Simulation summary

Y₆Ru₅Zn (space group #65) by r²SCAN → energy above hull 5 meV/atom, cohesive energy 5.15 eV/atom, states at Fermi level 0.49 per eV per atom, unenhanced Sommerfeld coefficient 14.0 mJ/(mol K²), density 7.67 g/cm³
SrScPt₂In (space group #119) by r²SCAN → energy above hull 59 meV/atom, cohesive energy 4.91 eV/atom, states at Fermi level 0.57 per eV per atom, unenhanced Sommerfeld coefficient 6.65 mJ/(mol K²), density 9.26 g/cm³, formation energy with spin-orbit coupling -0.979 eV/atom